Calculated properties

## Bi2Se2S (Pnma), V_Se defect, 4c site (0.22, 0.25, 0.3)
DD-RSH-CAM results
remark: further charges may be stable
E(2+/0) - E_VBM: 1.36 eV
E_CBM - E(2+/0): 0.11 eV